DFT results

With DFT (r2SCAN), we obtain for SrNi3Au2 in P6/mmm an absorption cross section per particle volume (C_abs/V) for a small sphere immersed in water, 400 to 700 nm of 19 μm²/μm³ and an absorption cross section per particle volume (C_abs/V) for a small sphere immersed in water, 700 to 1350 nm of 5.1 μm²/μm³.
Calculations on Ga2TeS2 in Cc with r²SCAN+rVV10 yield a density of states effective mass for electrons of 0.29 m_0, a conduction band effective density of states Nc at 300 K of 4e+18 per cm³, an energy of the next conduction band above the lowest one of 0.13 eV, a hole effective mass of 1.3 m_0, a hole density-of-states effective mass of 1.9 m_0 and an effective density of states at the valence band edge at 300 K of 6.3e+19 per cm³.
Calculations on chalcopyrite lithium selenoindate in I-42d with r²SCAN and r²SCAN+rVV10 yield an εs of 8.2. When LiInSe2 (orthorhombic, Pna21) is measured, the static permittivity is 8.5.
With HSE06 with spin–orbit coupling, we obtain for Pt5GaP in P4/mmm a Seebeck coefficient at zero doping and T = 300 K of 1 μV/K, a Seebeck coefficient at zero doping and T = 600 K of 2 μV/K and a Seebeck coefficient at zero doping and T = 900 K of 2 μV/K.
Calculations on Cr2Al in I4/mmm with DFT (r2SCAN) yield a Cr-projected mean phonon frequency of 235 cm^-1 and an Al-projected mean phonon frequency of 305 cm^-1.
With DFT (r2SCAN), we obtain for Hf3Cr2Ga6 in Pmmn a fractional change in magnetic moment per fractional change in volume of 1.27 and a B of 111 GPa.
With DFT (r2SCAN), we obtain for WVRu6 in P-6m2 an average DOS within approximately ±0.2 eV of the Fermi level of 1.252 states/eV per atom.
Calculations on Zr5B4 in R-3m with MACE-MPA-0 (machine-learned potential) yield a single-crystal elastic constant C44 of 54.98 GPa, a ν_VRH of 0.307, a vL (polycrystal) of 5.770 km s⁻¹, an isotropic aggregate VS of 3.048 km s⁻¹ and a ΘD (elastic) of 401.9 K.
Calculations on Y vacancy in CsYCdSe3 in Cmcm with r²SCAN+rVV10 with HSE06 band edges (remark: further charges may be stable) yield a transition level ε(-/+) measured from the VBM of 0.77 eV, a transition level ε(-/+) measured down from the CBM of 2.37 eV, a transition level ε(3-/2-) measured from the VBM of 1.55 eV and a transition level ε(3-/2-) measured down from the CBM of 1.59 eV.
With r²SCAN+rVV10 with HSE06 band edges, we obtain for the Co_Cu defect in CuAsO4 in C2/m (chemical potentials set by the host's decomposition products) (remark: further charges may be stable) a defect formation energy at mid-gap of 0.64 eV.
Calculations on TiPt2Cu2 in C2/m with DFT (r2SCAN) yield a N(EF) including spin-orbit coupling of 0.45 per eV per atom and a cohesive energy Ec including the spin-orbit interaction of 5.10 eV/atom.
Calculations on wurtz-stannite AgCd2GaS4 with DFT (r2SCAN) yield a mass density of 4.70 g/cm^3, a decomposition energy (negative if stable) of -1 meV per atom and a cohesive energy of 3.17 eV/atom. Experimentally, AgCd2GaS4 (Pmn21) has a density of 4.7557 g/cm³ (orthorhombic, X-ray density).
Calculations on MgZnTe2 in P-4m2 ([001] axis strained uniaxially by +2.4%) with DFT-PBEsol yield a lowest optical-branch frequency at the BZ center (negative for an imaginary mode) of 51.49 cm^-1, an orientation-averaged phonon thermal conductivity at 300 K of 10.48 W m⁻¹ K⁻¹, a lattice thermal conductivity κ⊥ (normal to c) at 300 K of 11.12 W m⁻¹ K⁻¹, a c-axis component of the lattice thermal conductivity tensor at 300 K of 9.200 W m⁻¹ K⁻¹ and a mean κ_lat of the monoisotopic crystal at T = 300 K of 10.85 W m⁻¹ K⁻¹.
Calculations on YMg2Zn in Cmcm with DFT (r2SCAN) yield an unscreened plasma energy of the conduction electrons of 3.75 eV, a minimum unscreened ħω_p over polarizations of 2.94 eV, an energy of the lowest plasmon mode of 11.87 eV, a −Re(ε)/Im(ε) at a wavelength of 633 nm of 0.78, a solar absorptance of an opaque sample of 29 % and a luminous transmittance T_lum for a 10 nm thin film of 26 %.
With r²SCAN with HSE06 band edges, we obtain for the F_O defect in double perovskite La2MgPtO6 (4e site (0.34, 0.21, 0.04)) a transition level ε(0/+) measured from the VBM of 2.09 eV, a transition level ε(0/+) measured down from the CBM of 1.81 eV, a transition level ε(-/0) measured from the VBM of 2.65 eV and a transition level ε(-/0) measured down from the CBM of 1.25 eV.
Calculations on the hexagonal molybdenum disulfide (0001)/beryllium oxide (0001)A heterojunction with r²SCAN+rVV10 with HSE06 band edges yield a valence band discontinuity ΔEv (positive if higher in MoS2) of 1.75 eV and a conduction band discontinuity ΔEc (positive if higher in MoS2) of -6.40 eV.